Simulation summary

Calculations on Pt₃Si deposited on a-HfSiO₄ with r²SCAN with HSE06 band edges (remark: a learned potential made the glass; doubtful) yield a hole barrier of 3.63 eV.